Computed values

Crystal	Symmetry	Theory	Result
orthorhombic PdPb	Pnma, no. 62	DFT (r2SCAN)	cell volume 170.8 Å³; number of atoms in the cell 8
olivine Cd2GeO4	-	vdW-DF-cx	cell volume V (Z = 4) 384.7 Å³; volume per atom 13.74 Å³
orthorhombic Zn3MoN4	Pmn2_1, no. 31	r2SCAN+rVV10	volume of the conventional unit cell (Z = 2) 192.3 Å³; volume per atom 12.02 Å³
monoclinic Sc4AlInN6	Cm, no. 8	DFT (LDA)	unit cell volume 258.0 Å³; number of formula units Z 2
tetragonal Ba2LuTaO6	P4/mmm, no. 123	DFT (r2SCAN)	cell volume V 148.7 Å³; number of atoms in the cell 10; volume per atom 14.87 Å³
ZrRh8	I4/mmm	GFN1-xTB (tight binding)	unit cell volume 280.0 Å³; number of formula units Z 2
orthorhombic Nb3W3Mo3Mn2Fe	Imm2, no. 44	DFT (PBEsol)	volume of the unit cell (Z = 2) 352.1 Å³
cubic Na4Si3B3O12I	P-43n, no. 218	r2SCAN+rVV10	volume of the unit cell (Z = 2) 594.3 Å³
triclinic CsK6Lu7Hf5O24	P-1, no. 2	DFT (r2SCAN)	conventional cell volume 745.6 Å³; number of formula units Z 1
trigonal GaAlAs2	P3m1, no. 156	DFT (PBEsol)	conventional cell volume 365.0 Å³; number of formula units Z 4; volume per atom 22.81 Å³
monoclinic Hf2Nb4C5	C2, no. 5	DFT (PBE)	unit cell volume (22 atoms) 279.4 Å³
cubic ScFeCo4	F-43m, no. 216	DFT (r2SCAN)	unit cell volume (24 atoms) 303.4 Å³; volume per atom 12.64 Å³
cubic PbPtSe	P2_13, no. 198	r2SCAN+rVV10	volume of the unit cell (12 atoms) 262.2 Å³; volume per atom 21.85 Å³
rhombohedral PbRhF6	R-3m, no. 166	DFT (r2SCAN)	volume of the unit cell (hexagonal axes, Z = 3) 319.3 Å³
15R-ZnS	R3m	DFT (PBEsol)	unit cell volume (hexagonal axes) 577.2 Å³; number of atoms in the cell 30
cubic BaAg4In	F-43m, no. 216	DFT (r2SCAN)	conventional cell volume 544.8 Å³; number of atoms in the cell 24